HSE06 + spin-orbit coupling gives mobile electrons in Cu3AsO4 [No. 215] a Seebeck coefficient at 600 K and a carrier concentration of 1e+18 cm⁻³ of -248 uV/K, a Seebeck coefficient at 600 K and a carrier concentration of 1e+19 cm⁻³ of -237 uV/K and a Seebeck coefficient at 600 K and a carrier concentration of 1e+20 cm⁻³ of -96 uV/K.